Gd(OH)3·H2O (space group P21); r2SCAN+rVV10; cell volume: 161.4 Å³; number of formula units Z: 2
Cu2Pd5Ni (space group Pbam); r²SCAN; unit cell volume: 219.0 Å³; number of formula units Z: 2
Ni3Mn2La (space group P6/mmm); r²SCAN; conventional cell volume (Z = 1): 93.78 Å³
ordered Ga1.5Al0.5O3 (space group Cm); GGA-PBEsol; cell volume: 206.8 Å³; number of atoms in the cell: 20
CrB (space group Pnma); MACE-MPA-0 (machine-learned potential); unit cell volume: 66.92 Å³; number of atoms in the cell: 8
BeNaBN2 (space group Fmmm); r²SCAN; volume of the unit cell: 405.6 Å³; number of atoms in the cell: 40
Ca12N4As3P (space group Pm); PET-MAD-S 1.6 (machine-learned potential); unit cell volume: 423.7 Å³; number of formula units Z: 1; volume per atom: 21.18 Å³
Co3N (space group P6322); r²SCAN; volume of the conventional unit cell: 77.36 Å³; number of atoms in the cell: 8
CrNiF6 (space group R-3); r2SCAN+rVV10; unit cell volume (hexagonal axes, Z = 3): 264.5 Å³
AuK5As2 (space group R-3m); r²SCAN; volume of the conventional unit cell (hexagonal axes): 764.4 Å³; number of atoms in the cell: 24
V4Sr5O15 (space group P-3m1); GGA-PBEsol; unit cell volume (Z = 1): 279.4 Å³
NiZrTi (space group I4mm); vdW-DF3-opt2; volume of the conventional unit cell: 97.43 Å³; number of formula units Z: 2
CsCl-type AuCs; PBE0; unit cell volume (Z = 1): 83.60 Å³
LaCs3Sb2 (space group Ibam); r2SCAN+rVV10; unit cell volume: 1248 Å³; number of formula units Z: 4
ScPd4Ga (space group C2/m); r²SCAN; unit cell volume (12 atoms): 185.9 Å³; volume per atom: 15.49 Å³
TaMo2O8 (space group P-3m1); rev-vdW-DF2; unit-cell volume: 174.2 Å³; number of formula units Z: 1
WMo2NbSe8 (space group P3m1); HSE06+D3(BJ); cell volume V: 230.5 Å³; number of atoms in the cell: 12; volume per atom: 19.21 Å³
Al2Ni10SeS3 (space group Amm2); r2SCAN+rVV10; conventional cell volume: 435.4 Å³; number of atoms in the cell: 32
SnY (space group Cmcm); r²SCAN; volume of the unit cell: 220.4 Å³; number of atoms in the cell: 8
VCaRbI4Cl2 (space group C2); r²SCAN; unit cell volume: 717.0 Å³; number of formula units Z: 2; volume per atom: 39.83 Å³
AlAgCu2 (space group P4mm); optB86b-vdW; cell volume: 55.25 Å³; number of atoms in the cell: 4
Ga8La3 (space group Immm); r²SCAN; unit-cell volume (Z = 2): 486.6 Å³; volume per atom: 22.12 Å³
BiPt2PdTe (space group P21/m); r²SCAN; volume of the unit cell (Z = 2): 216.1 Å³
Heusler AlRu2Ti; HISS; unit cell volume: 217.1 Å³; number of atoms in the cell: 16
Ga6P5As (space group P3m1); GGA-PBE; unit cell volume (12 atoms): 255.6 Å³
TiZrSi (space group I4/mmm); GGA-PBEsol; volume of the unit cell: 204.8 Å³; number of formula units Z: 4
Ga6Sr4O13 (space group I-43m); HSE; volume of the conventional unit cell (46 atoms): 796.7 Å³; volume per atom: 17.32 Å³
ordered Si0.5Ge0.5 (space group R-3m); GFN1-xTB (tight binding); unit cell volume (hexagonal axes, 12 atoms): 276.5 Å³
DyKGe2O6 (space group C2/c); r²SCAN; volume of the conventional unit cell (40 atoms): 574.8 Å³; volume per atom: 14.37 Å³
AlMnO3 (space group R-3); PET-OMat-S (machine-learned potential) (remark: not the ground state); cell volume V (hexagonal axes, Z = 6): 290.6 Å³
CoTa8 (space group I4/mmm); r2SCAN+rVV10; cell volume V: 305.1 Å³; number of formula units Z: 2; volume per atom: 16.95 Å³
GeZrO3 (space group Amm2); GGA-PBEsol; volume of the conventional unit cell: 139.0 Å³; number of formula units Z: 2; volume per atom: 13.90 Å³